Calculated properties

When orthorhombic RhPt4Ga2 (space group Ibam, No. 72) is calculated with DFT-r2SCAN, the magnetic moment is 0.00 μB/formula unit. When cubic KRbVF6 (space group F-43m, No. 216) is calculated with DFT-PBEsol (remark: another spin order may be lower), the total spin moment per formula unit is 1.00 μB.